| formula | space group | theory | volume of the conventional unit cell (Z = 4) [Å³] | volume per atom [Å³] |
|---|---|---|---|---|
| TaWMoNi | F4̄3m | EAM (force field) | 244.9 | 15.31 |